First-principles data

| Crystal | Symmetry | Case | Functional | Remark | Result |
|---|---|---|---|---|---|
| Ba₃TiAs₄ | Pnma, No. 62 | - | r²SCAN+rVV10 | - | electron DOS effective mass 2.0 m0; effective density of states for electrons at T = 300 K 7.2e+19 per cm³; spacing of the two lowest CBs 0.00 eV; valence-band hole effective mass 1.0 m0; effective hole mass for density of states calculations 0.89 m0; effective density of states in the valence band at 300 K 2.1e+19 per cm³ |
| Mo₃B₂ | P4/mbm, No. 127 | - | r²SCAN | - | real part ε_1 of the complex permittivity for 633 nm light -8.9; ε″(633 nm) 24 |
| Ce₅Th₃N₈ | R3̄m, No. 166 | - | HSE | - | theoretical bandgap 0.00 eV |
| ordered Mg₀.₂₅Cd₀.₇₅Se₀.₂₅S₀.₇₅ | R3m, No. 160 | - | MACE-MPA-0 (machine-learned potential) | - | bulk modulus B_0 49 GPa |
| La₂Co₃IrP₄ | P4̄m2, No. 115 | 193Ir Mössbauer resonance | r²SCAN | - | Ir Mössbauer shift δ (w.r.t. Ir metal) -0.33 mm/s |
| amorphous Sn55Zn45 oxide | - | - | r²SCAN+rVV10 | a learned potential made the glass | density 6.34 g/cm^3 |
| Ca₆GeO₈ | Fm3̄m, No. 225 | - | r²SCAN | - | conduction-band effective mass 0.43 m0 |
| Ag₄S₃O₃ | P1, No. 1 | under biaxial strain of -1% in the (100) plane | GGA-PBEsol | - | softest optical mode frequency at q = 0 (negative if unstable) 74.44 1/cm |
| ScCuGe | P6̄2m, No. 189 | - | r²SCAN | - | absorptive part of the interband relative permittivity at 3 eV 17; absorptive part of the interband relative permittivity at 5 eV 11 |
| TiO₂(110) [P4₂/mnm] with an AgInS₂(101) overlayer | - | - | r²SCAN+rVV10 with HSE06 band edges | - | valence band offset E_v(AgInS₂) − E_v(TiO₂) 2.31 eV; conduction band offset E_c(AgInS₂) − E_c(TiO₂) 0.391 eV |
| Zr₅Hg | P4/mmm, No. 123 | - | GGA-PBEsol | - | softest optical mode frequency at q = 0 (negative if unstable) 51.96 1/cm |
| BaAg₅Zn₂ | Immm, No. 71 | - | r²SCAN+rVV10 | doubtful: it includes the strain energy of another functional's geometry | ΔE_f -0.07 eV/atom |
| PtCoO₂(011̄2) on top of Cu₂MgSiS₄(110) | - | - | r²SCAN+rVV10 | this method failed a lab check: work of separation | work of separation 0.762 J/m2 |
| Co2ZnAl3 | P4/mmm | - | r²SCAN | - | reflectance at a wavelength of 450 nm 50 %; reflectance at a wavelength of 550 nm 55 %; reflectance at a wavelength of 633 nm 56 %; reflectance at a wavelength of 650 nm 57 % |
| ReBr₂Cl₃ | P1̄, No. 2 | - | r²SCAN+rVV10 | - | electronic density of states N(E_F) with SO coupling 0.52 per eV per atom |
| PdO₂ (palladium dioxide) | Pbcn, No. 60 | - | r²SCAN+rVV10 | - | bulk modulus B_0 225 GPa |